Computed values

With r2SCAN with independent particles and HSE06's gap, at 589 nm, we obtain for CsB3Se5 [P21/c] (gap: HSE06, wavelength: 589, thickness: 500) a refractive index n at 589 nm (below the direct band gap) of 2.40 and a birefringence at 589 nm (if below the direct band gap) of 0.067.